First-principles data

Sc8AgGa2 (C2/m) by r²SCAN -> unit cell volume (Z = 2) 485.1 Å³, volume per atom 22.05 Å³
Hf4PtZn (P4/mmm) by r²SCAN -> unit cell volume 116.3 Å³, number of atoms in the cell 6, volume per atom 19.39 Å³
nickel (Pm-3n) by GGA-PBEsol -> unit cell volume (8 atoms) 84.96 Å³
antifluorite dimagnesium stannide (Fm-3m) by GGA-PBEsol -> unit cell volume 305.4 Å³, number of formula units Z 4
Ca4Au2AsP (P2/m) by r²SCAN -> unit cell volume 216.8 Å³, number of atoms in the cell 8
Hf2AuSi2 (P4/mbm) by GGA-PBEsol -> unit cell volume 165.6 Å³, number of atoms in the cell 10
KLa5Te8 (I-4) by HSE -> unit cell volume 923.7 Å³, number of formula units Z 2
MgHg2Cd2Te5 (I-4m2) by r²SCAN -> unit cell volume (20 atoms) 700.8 Å³
NaPtRhO4 (Pmmn) by r²SCAN -> unit cell volume 362.6 Å³, number of formula units Z 4, volume per atom 12.95 Å³
CrPd4 (I4/m) by r²SCAN -> unit cell volume (Z = 2) 147.6 Å³, volume per atom 14.76 Å³
L12 TiZn3 (Pm-3m) by GGA-PBE -> unit cell volume (4 atoms) 60.14 Å³
Hf3TiN4 (P-6m2) by PET-OMAD-S (machine-learned potential) -> unit cell volume 86.90 Å³, number of formula units Z 1
thallium mononitrate (Pnma) by GGA-PBEsol -> unit cell volume (20 atoms) 313.2 Å³
SrZn5 (P6/mmm) by optB86b-vdW -> unit cell volume (Z = 1) 116.7 Å³
CuPt-ordered InGaAs2 (R3m) by GGA-PBEsol -> unit cell volume (hexagonal axes) 305.5 Å³, number of atoms in the cell 12, volume per atom 25.46 Å³
HfNbCSi (R3m) by GGA-PBE -> unit cell volume (hexagonal axes) 178.8 Å³, number of formula units Z 3
AlIn3N4 (P-43m) by GGA-PBEsol -> unit cell volume 112.7 Å³, number of formula units Z 1, volume per atom 14.09 Å³
BaCaNb4N8 (P-31m) by r²SCAN -> unit cell volume 225.1 Å³, number of formula units Z 1
TmCr2Mn2Fe8 (Immm) by GGA-PBE -> unit cell volume 323.2 Å³, number of formula units Z 2, volume per atom 12.43 Å³
Cs2Cd2PBi (P4mm) by PET-OMAD-S (machine-learned potential) -> unit cell volume 195.8 Å³, number of atoms in the cell 6, volume per atom 32.63 Å³
NbMo (R-3m) by GGA-PBEsol -> unit cell volume (hexagonal axes, Z = 3) 100.5 Å³, volume per atom 16.75 Å³
KNbTe2 (P2_1/m) by r²SCAN -> unit cell volume 229.4 Å³, number of atoms in the cell 8
silicon(IV) selenide (Ibam) by r2SCAN+D3(BJ) (remark: doubtful: it relaxed to a cell whose proportions differ from the given one's by over 8%) -> unit cell volume 336.2 Å³, number of atoms in the cell 12
SrIn4 (C2/m) by r²SCAN -> unit cell volume 650.0 Å³, number of atoms in the cell 20, volume per atom 32.50 Å³
PtIrSbTe2 (Pna2_1) by r2SCAN+rVV10 -> unit cell volume (Z = 4) 452.0 Å³, volume per atom 22.60 Å³
rock-salt RbF (Fm-3m) by GGA-PBE -> unit cell volume (Z = 4) 189.4 Å³, volume per atom 23.68 Å³
MnTi2PbO6 (R3) by PET-OMat-S (machine-learned potential) -> unit cell volume (hexagonal axes) 363.1 Å³, number of atoms in the cell 30, volume per atom 12.10 Å³
InPS4 (I-4) by r2SCAN+rVV10 -> unit cell volume 288.5 Å³, number of formula units Z 2
Be10Ge3Te16 (P-43n) by r2SCAN+rVV10 -> unit cell volume (58 atoms) 1476 Å³
CaAuAl (P4/nmm) by GGA-PBEsol -> unit cell volume 130.1 Å³, number of atoms in the cell 6
CdHgSeTe (P3m1) by GGA-PBEsol -> unit cell volume 126.0 Å³, number of atoms in the cell 4, volume per atom 31.51 Å³
Sr2PtPd3 (R-3m) by HSE -> unit cell volume (hexagonal axes, Z = 3) 364.9 Å³, volume per atom 20.27 Å³